LuCuO2 in P63/mmc, electrons
functional: HSE06+SOC
absolute Seebeck coefficient S(T = 300 K) at doping level N = 1e+18 cm⁻³: -461 μV K⁻¹
absolute Seebeck coefficient S(T = 300 K) at doping level N = 1e+19 cm⁻³: -269 μV K⁻¹
absolute Seebeck coefficient S(T = 300 K) at doping level N = 1e+20 cm⁻³: -131 μV K⁻¹
absolute Seebeck coefficient S(T = 300 K) at doping level N = 1e+21 cm⁻³: -61 μV K⁻¹

C6H12O14P2Zn in P-1, #2, mobile electrons
functional: r2SCAN+SOC
absolute Seebeck coefficient S(T = 300 K) at doping level N = 1e+18 cm⁻³: -691 μV K⁻¹
absolute Seebeck coefficient S(T = 300 K) at doping level N = 1e+19 cm⁻³: -493 μV K⁻¹
absolute Seebeck coefficient S(T = 300 K) at doping level N = 1e+20 cm⁻³: -294 μV K⁻¹
absolute Seebeck coefficient S(T = 300 K) at doping level N = 1e+21 cm⁻³: -91 μV K⁻¹

CaPtF6 in R-3, electrons
functional: HSE06+SOC
remark: The electrons are so heavy that they may hop rather than move in bands, which the calculation assumes
absolute Seebeck coefficient S(T = 300 K) at doping level N = 1e+18 cm⁻³: -803 μV K⁻¹
absolute Seebeck coefficient S(T = 300 K) at doping level N = 1e+19 cm⁻³: -604 μV K⁻¹
absolute Seebeck coefficient S(T = 300 K) at doping level N = 1e+20 cm⁻³: -407 μV K⁻¹
absolute Seebeck coefficient S(T = 300 K) at doping level N = 1e+21 cm⁻³: -214 μV K⁻¹

Al(OH)2Br·2H2O in C2/c, #15, p-type conduction
functional: r2SCAN+SOC
remark: The holes are so heavy that they may hop rather than move in bands, which the calculation assumes
absolute Seebeck coefficient S(T = 300 K) at doping level N = 1e+18 cm⁻³: 754 μV K⁻¹
absolute Seebeck coefficient S(T = 300 K) at doping level N = 1e+19 cm⁻³: 555 μV K⁻¹
absolute Seebeck coefficient S(T = 300 K) at doping level N = 1e+20 cm⁻³: 358 μV K⁻¹
absolute Seebeck coefficient S(T = 300 K) at doping level N = 1e+21 cm⁻³: 165 μV K⁻¹

In2Li2S6Si in Cc, #9, mobile electrons
functional: r2SCAN+SOC
absolute Seebeck coefficient S(T = 300 K) at doping level N = 1e+18 cm⁻³: -383 μV K⁻¹
absolute Seebeck coefficient S(T = 300 K) at doping level N = 1e+19 cm⁻³: -195 μV K⁻¹
absolute Seebeck coefficient S(T = 300 K) at doping level N = 1e+20 cm⁻³: -63 μV K⁻¹

Zn2InGaO5 in P63/mmc, electrons
functional: HSE06+SOC
absolute Seebeck coefficient S(T = 300 K) at doping level N = 1e+18 cm⁻³: -313 μV K⁻¹
absolute Seebeck coefficient S(T = 300 K) at doping level N = 1e+19 cm⁻³: -136 μV K⁻¹

Lu2O5Ti in Cmcm, #63, p-type conduction
functional: r2SCAN+SOC
absolute Seebeck coefficient S(T = 300 K) at doping level N = 1e+18 cm⁻³: 637 μV K⁻¹
absolute Seebeck coefficient S(T = 300 K) at doping level N = 1e+19 cm⁻³: 439 μV K⁻¹
absolute Seebeck coefficient S(T = 300 K) at doping level N = 1e+20 cm⁻³: 246 μV K⁻¹
absolute Seebeck coefficient S(T = 300 K) at doping level N = 1e+21 cm⁻³: 79 μV K⁻¹

ThOs4As12 in Im-3, holes
functional: r2SCAN+SOC
remark: The undoped crystal's own electrons and holes change the coefficient by 10 μV/K or more up to 10¹⁸ per cm³ at 600 K and up to 10¹⁹ at 900 K, and the second set's often at heavier doping and lower temperature too. Those values hang on the gap, and on giving electrons and holes the same relaxation time. r2SCAN usually makes a gap too narrow. HSE06 gives these bands a gap of 0.65 eV
absolute Seebeck coefficient S(T = 300 K) at doping level N = 1e+18 cm⁻³: 359 μV K⁻¹
absolute Seebeck coefficient S(T = 300 K) at doping level N = 1e+19 cm⁻³: 175 μV K⁻¹
absolute Seebeck coefficient S(T = 300 K) at doping level N = 1e+20 cm⁻³: 63 μV K⁻¹

CsI in Fm-3m, #225, p-type conduction
functional: HSE06+SOC
absolute Seebeck coefficient S(T = 300 K) at doping level N = 1e+18 cm⁻³: 673 μV K⁻¹
absolute Seebeck coefficient S(T = 300 K) at doping level N = 1e+19 cm⁻³: 476 μV K⁻¹
absolute Seebeck coefficient S(T = 300 K) at doping level N = 1e+20 cm⁻³: 284 μV K⁻¹
absolute Seebeck coefficient S(T = 300 K) at doping level N = 1e+21 cm⁻³: 127 μV K⁻¹

As2Ba2Ca2O in I4/mmm, #139, mobile electrons
functional: HSE06+SOC
absolute Seebeck coefficient S(T = 300 K) at doping level N = 1e+18 cm⁻³: -350 μV K⁻¹
absolute Seebeck coefficient S(T = 300 K) at doping level N = 1e+19 cm⁻³: -167 μV K⁻¹
absolute Seebeck coefficient S(T = 300 K) at doping level N = 1e+20 cm⁻³: -50 μV K⁻¹

PbSe4Tl2Zr in C2/c, #15, p-type conduction
functional: r2SCAN+SOC
remark: The undoped crystal's own electrons and holes change the coefficient by 10 μV/K or more up to 10¹⁸ per cm³ at 900 K, and the second set's often at heavier doping and lower temperature too. Those values hang on the gap, and on giving electrons and holes the same relaxation time. r2SCAN usually makes a gap too narrow. HSE06 gives these bands a gap of 0.82 eV
absolute Seebeck coefficient S(T = 300 K) at doping level N = 1e+18 cm⁻³: 349 μV K⁻¹
absolute Seebeck coefficient S(T = 300 K) at doping level N = 1e+19 cm⁻³: 165 μV K⁻¹
absolute Seebeck coefficient S(T = 300 K) at doping level N = 1e+20 cm⁻³: 46 μV K⁻¹

Ag2GeP2 in I-42d, #122, p-type conduction
functional: HSE06+SOC
absolute Seebeck coefficient S(T = 300 K) at doping level N = 1e+18 cm⁻³: 279 μV K⁻¹
absolute Seebeck coefficient S(T = 300 K) at doping level N = 1e+19 cm⁻³: 117 μV K⁻¹
absolute Seebeck coefficient S(T = 300 K) at doping level N = 1e+20 cm⁻³: 35 μV K⁻¹

Cu2HgSeSnTe3 in Cm, #8, p-type conduction
functional: HSE06+SOC
absolute Seebeck coefficient S(T = 300 K) at doping level N = 1e+18 cm⁻³: 328 μV K⁻¹
absolute Seebeck coefficient S(T = 300 K) at doping level N = 1e+19 cm⁻³: 206 μV K⁻¹
absolute Seebeck coefficient S(T = 300 K) at doping level N = 1e+20 cm⁻³: 88 μV K⁻¹
absolute Seebeck coefficient S(T = 300 K) at doping level N = 1e+21 cm⁻³: 32 μV K⁻¹

Ge3S14Y6 in P3, #143, p-type conduction
functional: r2SCAN+SOC
remark: The undoped crystal's own electrons and holes change the coefficient by 10 μV/K or more up to 10¹⁸ per cm³ at 900 K, and the second set's often at heavier doping and lower temperature too. Those values hang on the gap, and on giving electrons and holes the same relaxation time. r2SCAN usually makes a gap too narrow. HSE06 gives these bands a gap of 1.98 eV; The holes are so heavy that they may hop rather than move in bands, which the calculation assumes
absolute Seebeck coefficient S(T = 300 K) at doping level N = 1e+18 cm⁻³: 741 μV K⁻¹
absolute Seebeck coefficient S(T = 300 K) at doping level N = 1e+19 cm⁻³: 542 μV K⁻¹
absolute Seebeck coefficient S(T = 300 K) at doping level N = 1e+20 cm⁻³: 343 μV K⁻¹
absolute Seebeck coefficient S(T = 300 K) at doping level N = 1e+21 cm⁻³: 132 μV K⁻¹

Bi2BrErO4 in P4/mmm, #123, p-type conduction
functional: HSE06
absolute Seebeck coefficient S(T = 300 K) at doping level N = 1e+18 cm⁻³: 556 μV K⁻¹
absolute Seebeck coefficient S(T = 300 K) at doping level N = 1e+19 cm⁻³: 359 μV K⁻¹
absolute Seebeck coefficient S(T = 300 K) at doping level N = 1e+20 cm⁻³: 175 μV K⁻¹
absolute Seebeck coefficient S(T = 300 K) at doping level N = 1e+21 cm⁻³: 65 μV K⁻¹

C5H5Cs in Pnma, #62, p-type conduction
functional: HSE06+SOC
remark: The holes are so heavy that they may hop rather than move in bands, which the calculation assumes
absolute Seebeck coefficient S(T = 300 K) at doping level N = 1e+18 cm⁻³: 800 μV K⁻¹
absolute Seebeck coefficient S(T = 300 K) at doping level N = 1e+19 cm⁻³: 602 μV K⁻¹
absolute Seebeck coefficient S(T = 300 K) at doping level N = 1e+20 cm⁻³: 403 μV K⁻¹
absolute Seebeck coefficient S(T = 300 K) at doping level N = 1e+21 cm⁻³: 204 μV K⁻¹

ordered Ga0.875Al0.125As in F-43m, #216, p-type conduction
functional: HSE06+SOC
absolute Seebeck coefficient S(T = 300 K) at doping level N = 1e+18 cm⁻³: 440 μV K⁻¹
absolute Seebeck coefficient S(T = 300 K) at doping level N = 1e+19 cm⁻³: 248 μV K⁻¹
absolute Seebeck coefficient S(T = 300 K) at doping level N = 1e+20 cm⁻³: 100 μV K⁻¹
absolute Seebeck coefficient S(T = 300 K) at doping level N = 1e+21 cm⁻³: 40 μV K⁻¹

spinel MgSe4Y2, p-type conduction
functional: r2SCAN+SOC
absolute Seebeck coefficient S(T = 300 K) at doping level N = 1e+18 cm⁻³: 534 μV K⁻¹
absolute Seebeck coefficient S(T = 300 K) at doping level N = 1e+19 cm⁻³: 337 μV K⁻¹
absolute Seebeck coefficient S(T = 300 K) at doping level N = 1e+20 cm⁻³: 155 μV K⁻¹
absolute Seebeck coefficient S(T = 300 K) at doping level N = 1e+21 cm⁻³: 45 μV K⁻¹

O6V2Zn in Pbcn, #60, mobile electrons
functional: HSE06+SOC
absolute Seebeck coefficient S(T = 300 K) at doping level N = 1e+18 cm⁻³: -668 μV K⁻¹
absolute Seebeck coefficient S(T = 300 K) at doping level N = 1e+19 cm⁻³: -470 μV K⁻¹
absolute Seebeck coefficient S(T = 300 K) at doping level N = 1e+20 cm⁻³: -275 μV K⁻¹
absolute Seebeck coefficient S(T = 300 K) at doping level N = 1e+21 cm⁻³: -110 μV K⁻¹

Nb3O6Ti in R-3, #148, p-type conduction
functional: HSE06+SOC
absolute Seebeck coefficient S(T = 300 K) at doping level N = 1e+18 cm⁻³: 664 μV K⁻¹
absolute Seebeck coefficient S(T = 300 K) at doping level N = 1e+19 cm⁻³: 466 μV K⁻¹
absolute Seebeck coefficient S(T = 300 K) at doping level N = 1e+20 cm⁻³: 270 μV K⁻¹
absolute Seebeck coefficient S(T = 300 K) at doping level N = 1e+21 cm⁻³: 93 μV K⁻¹

ordered Sn0.5Ge0.5O2 in Cmmm, #65, p-type conduction
functional: HSE06+SOC
absolute Seebeck coefficient S(T = 300 K) at doping level N = 1e+18 cm⁻³: 537 μV K⁻¹
absolute Seebeck coefficient S(T = 300 K) at doping level N = 1e+19 cm⁻³: 340 μV K⁻¹
absolute Seebeck coefficient S(T = 300 K) at doping level N = 1e+20 cm⁻³: 159 μV K⁻¹
absolute Seebeck coefficient S(T = 300 K) at doping level N = 1e+21 cm⁻³: 47 μV K⁻¹

CuScW2O8 in P-1, holes
functional: r2SCAN+SOC
remark: The undoped crystal's own electrons and holes change the coefficient by 10 μV/K or more up to 10¹⁹ per cm³ at 900 K, and the second set's often at heavier doping and lower temperature too. Those values, of which some even have their sign reversed, hang on the gap, and on giving electrons and holes the same relaxation time. r2SCAN usually makes a gap too narrow. HSE06 gives these bands a gap of 2.08 eV
absolute Seebeck coefficient S(T = 300 K) at doping level N = 1e+18 cm⁻³: 637 μV K⁻¹
absolute Seebeck coefficient S(T = 300 K) at doping level N = 1e+19 cm⁻³: 440 μV K⁻¹
absolute Seebeck coefficient S(T = 300 K) at doping level N = 1e+20 cm⁻³: 250 μV K⁻¹
absolute Seebeck coefficient S(T = 300 K) at doping level N = 1e+21 cm⁻³: 104 μV K⁻¹

BeS2Zn in I-42d, #122, mobile electrons
functional: HSE06+SOC
absolute Seebeck coefficient S(T = 300 K) at doping level N = 1e+18 cm⁻³: -380 μV K⁻¹
absolute Seebeck coefficient S(T = 300 K) at doping level N = 1e+19 cm⁻³: -191 μV K⁻¹
absolute Seebeck coefficient S(T = 300 K) at doping level N = 1e+20 cm⁻³: -66 μV K⁻¹
absolute Seebeck coefficient S(T = 300 K) at doping level N = 1e+21 cm⁻³: -31 μV K⁻¹

AuIn5S8 in F-43m, #216, mobile electrons
functional: HSE06+SOC
absolute Seebeck coefficient S(T = 300 K) at doping level N = 1e+18 cm⁻³: -228 μV K⁻¹
absolute Seebeck coefficient S(T = 300 K) at doping level N = 1e+19 cm⁻³: -79 μV K⁻¹
absolute Seebeck coefficient S(T = 300 K) at doping level N = 1e+20 cm⁻³: -22 μV K⁻¹